Calculated properties

With AMSET without the carriers' screening of phonons (r2SCAN's bands fitted to HSE06's, with spin-orbit coupling), we obtain for the magnesium zinc sulfide MgZn$_2$S$_3$ (Cmc2$_1$, #36) a ratio of POP to total scattering rate for electrons in the pristine crystal at T = 600 K of 95 %, an AMSET peak σS² along the most favourable axis divided by σS² along the least favourable axis at equal n-type doping and 600 K of 1.1, a peak n-type thermoelectric power factor S²σ at 600 K along the most favorable axis, from AMSET of 3.5 μW/(cm K²), an electron conductivity σ$_n$ at 600 K (10¹⁹ electrons/cm³, AMSET) of 71 S/cm and an electron drift mobility μ computed using AMSET at a carrier density of 10¹⁹ cm⁻³ and 600 K of 44 cm2/V·s.